First-principles data

We ran r2SCAN with HSE06 band edges on As on Si's site in CuSi2P3 (Cc) (site 4a at 0.48 0.08 0.5, in the growth that favours it most) and found that its midgap formation energy is 1.09 eV. When Br6 Cs2 Cu1 Hg1 (No. 139) is calculated with r2SCAN+U+rVV10, the Cs 5p orbital occupancy per atom is 6.0, the barycentre of the filled part of the Cs 5p band referenced to the valence band edge Ev is -7.01 eV, the Cu 3d orbital occupancy per atom is 9.5, the barycentre of the filled part of the Cu 3d band referenced to the valence band edge Ev is -3.39 eV, the Hg 5d orbital occupancy per atom is 9.9 and the barycentre of the filled part of the Hg 5d band referenced to the valence band edge Ev is -6.31 eV. We ran r2SCAN+rVV10 on C6H7N5O4S (No. 2) and found that its B is 16.1 GPa. When AlGeVO5 (Pnma) is calculated with r2SCAN meta-GGA, the bulk modulus is 160 GPa. When As1 H1 O5 Sr1 Zn1 (No. 19) is calculated with r2SCAN shifted to the HSE06 gap, the static refractive index n(0) is 1.75, the high-frequency dielectric constant is 3.06, the refractive index n (λ = 589 nm) is 1.77, the zero-frequency electronic birefringence Δn(0) is 0.015, the Δn(589 nm) is 0.016 and the Abbe coefficient is 55. We ran r2SCAN meta-GGA on cobalt substituting for germanium in a-Ge33.33O66.67 (averaged over sites, Fermi level at the valence band maximum, referenced to fcc Co and bulk elemental Ge) (remark: the same calculation in HSE06 failed its lab check; a learned potential made the glass) and found that its formation energy in charge state +1 is 3.06 eV, its formation energy in charge state 0 is 3.25 eV, its formation energy in charge state -1 is 5.48 eV and its formation energy in charge state -2 is 9.52 eV. When Al2 Ca2 O9 Sn2 (No. 60) is calculated with r2SCAN meta-GGA, the strongest IR peak position is 550 1/cm, the highest infrared intensity among the vibrational modes is 845 km/mol, the IR intensity summed over all modes is 10106 km/mol and the wavenumber of the highest-lying longitudinal polar phonon is 908 1/cm. When the random-alloy phase of Rh0.5Mn0.5Sn2 (No. 140) is calculated with r2SCAN meta-GGA, the mean absolute spin magnetic moment within Mn atomic spheres is 3.59 μ_B and the mean absolute spin magnetic moment within Rh atomic spheres is 0.13 μ_B. When SiC2N4(100)/rhombohedral InSe(0001) is calculated with r2SCAN+rVV10 with HSE06 band edges, the Ev(film) - Ev(substrate) is -1.69 eV and the Ec(film) - Ec(substrate) is 2.75 eV. We ran vdW-DF-cx on Ba2 H4 Pd1 (No. 139) and found that its bulk modulus is 34 GPa. When C3H14F2N2O13S2U2 (No. 4) is calculated with r2SCAN+rVV10, the hole effective mass along b is 16 mₑ and the effective hole mass parallel to a is 17 mₑ. We ran r2SCAN meta-GGA on lead substituting for bismuth in C15 RbBi2 (1/16 substitution) (remark: doubtful: the k-mesh, or the interpolation on it, may be too coarse) and found that its relative change in volume per atom is 0.372 %. We ran HSE06 hybrid DFT on the hydrogen interstitial in Ca2 S5 Sb2 (No. 14) and found that its (+1/-1) transition level above the valence band is 1.37 eV and its (+1/-1) transition level below the conduction band is 0.77 eV. We ran DFT (PBEsol) on Co1 Mn7 (No. 166) and found that its theoretical band gap Eg is 0.0 eV. We ran r2SCAN meta-GGA on Ca1 N1 P1 Rh1 (No. 129) and found that its bulk modulus is 144 GPa. When the (001) facet of gadolinium pyrosilicate (No. 14) (top layer O, then O and GdO2) is calculated with r2SCAN meta-GGA, the E_surf is 0.8 J m⁻². When Mn2Mo3O8 (P63mc) is calculated with HSE06 (on a learned potential's structures, which DFT didn't relax again where its forces were small, with any size correction from that potential's own relaxations, and in HSE06's lattice), the copper interstitial migration energy along the most favorable pathway (HSE06) is 0.694 eV. When NbRuSb(100) deposited on CaSe(100), lattice match 2 is calculated with r2SCAN+rVV10, the separation work is 1.53 J m⁻², the shortest nearest-neighbour distance across the interface is 2.68 Å and the interfacial dipole energy is 1.23 eV. We ran r2SCAN+rVV10 on Cd1 Hg1 Mg1 Se3 (No. 44) (remark: doubtful: it includes the strain energy of another functional's geometry) and found that its formation energy per atom is -0.8 eV per atom. We ran r2SCAN+rVV10 on Rb3 Sc1 Te6 Tm2 (No. 12) and found that its me* is 0.60 mₑ. We ran r2SCAN+U+rVV10 on MnPO3F·2H2O (No. 2) and found that its energy above the convex hull is 10 meV per atom and its D_calc is 2.83 g/cm3. When Ir(110) deposited on YOF(01-12), lattice match 3 is calculated with r2SCAN+rVV10 (remark: this method failed a lab check: work of separation), the separation work is 1.39 J m⁻². When C1 Co4 Mn2 Zn2 (No. 139) is calculated with r2SCAN meta-GGA, the interband ε2 averaged over 800–2500 nm is 32. We ran r2SCAN meta-GGA on Ru9 Sc1 Y2 (No. 166) and found that its D_calc is 9.255 g/cm3, its mean nearest-neighbour distance is 2.674 Å, its cell length a is 5.184 Å, its cell length c is 26.19 Å and its avg. 1NN shell distance (Ru site) is 2.621 Å. When As1 Mn3 Ni12 (No. 229) is calculated with r2SCAN meta-GGA, the magnetic moment is 1.1 μB/atom. We ran r2SCAN meta-GGA on Cr1 Ru3 V4 (No. 47) and found that its reflectivity at 450 nm is 63 %, its reflectivity at 550 nm is 62 %, its reflectivity at 633 nm is 59 % and its reflectivity at 650 nm is 58 %. When gadolinium oxyselenide (No. 164) (300 K) is calculated with r2SCAN meta-GGA, the frequency at 50% cumulative lattice thermal conductivity is 77 1/cm and the frequency at 90% cumulative lattice thermal conductivity is 129 1/cm. When tantalum dioxyfluoride (No. 74) is calculated with mBEEF, the mean atomic volume is 15 Å³ per atom. When ScTiGe4 (Amm2) is calculated with r2SCAN meta-GGA, the formation energy per atom is -0.5 eV per atom. We ran r2SCAN + SOC on As2 Ca1 Ga2 (No. 194) (remark: The undoped crystal's own electrons and holes change the coefficient by 10 μV/K or more up to 10¹⁸ per cm³ at 600 K and up to 10¹⁹ at 900 K, and the second set's often at heavier doping and lower temperature too. Those values hang on the gap, and on giving electrons and holes the same relaxation time. r2SCAN usually makes a gap too narrow. HSE06 gives these bands a gap of 0.47 eV) and found that its S_undoped(300 K) with DOS scattering is 381 μV K⁻¹, its S_undoped(600 K) with DOS scattering is 206 μV K⁻¹ and its S_undoped(900 K) with DOS scattering is 152 μV K⁻¹. When Ir1 O4 Ta1 (No. 109) (600 K) is calculated with r2SCAN meta-GGA, the frequency at 50% cumulative lattice thermal conductivity is 64 1/cm and the frequency at 90% cumulative lattice thermal conductivity is 196 1/cm. We ran PET-OMat-S (machine-learned potential) on Nb2 Ta5 (No. 166) (remark: without LO-TO splitting) and found that its highest phonon wavenumber at q = 0 (without LO–TO splitting) is 176 1/cm.